Crystal; Symmetry; Functional; Result
rhombohedral PtSe; #166; r2SCAN+rVV10; "unit cell volume (hexagonal axes) 235.7 Å³; number of formula units Z 6"
TlVOF4; P21/c; PBE+U; "unit cell volume 496.4 Å³; number of formula units Z 4"